Calculations on Al1 Ru2 Si1 in P4/mmm, no. 123 with PET-OMAD-S (machine-learned potential) yield a cell volume of 50.33 Å³ and a number of formula units Z of 1.
Calculations on In2 Mg1 N1 in P6_3/mmc, no. 194 with SevenNet-0 (machine-learned potential) yield a volume of the conventional unit cell (Z = 2) of 159.3 Å³.